DFT-r2SCAN predicts that monoclinic Y$_{4}$N$_{2}$Te$_{2}$Se in C2/m, monoclinic has an EFG V$_{zz}$ (Se) of -7.29 ×10²¹ V/m² and an EFG asymmetry (Se) of 0.81.
DFT-r2SCAN gives cubic MgZrMn$_{4}$ in F$\bar{4}$3m, cubic an EFG V$_{zz}$ (Mg) of -0.05 ×10²¹ V/m², an EFG asymmetry (Mg) of 0.00, a magnitude of the Mg quadrupole coupling constant of 0.223 MHz, a highest Mg NQR frequency of 0.067 MHz, an EFG V$_{zz}$ (Zr) of -2.74 ×10²¹ V/m² and an EFG asymmetry (Zr) of 0.00.